* sodium hexafluorotitanate (P321, No. 150): r2SCAN largest component of the Pockels tensor 0.27 pm/V, maximum n³r 0.80 pm/V, largest electro-optic n³r normalised to the permittivity along the field 0.14 pm/V
* Pb2ZrTiO6 (Cm): r2SCAN largest component of the Pockels tensor 30.2 pm/V, maximum n³r 404 pm/V, largest electro-optic n³r normalised to the permittivity along the field 7.34 pm/V
* Ba12Cl5F19 (P-62m, No. 189): r2SCAN largest component of the Pockels tensor 0.15 pm/V, maximum n³r 0.63 pm/V, largest electro-optic n³r normalised to the permittivity along the field 0.07 pm/V
* ordered Ba2Ge0.5Si0.5S4 (Pmc21, No. 26): r2SCAN and r2SCAN+rVV10 largest component of the Pockels tensor 0.75 pm/V, maximum n³r 7.81 pm/V, largest electro-optic n³r normalised to the permittivity along the field 0.59 pm/V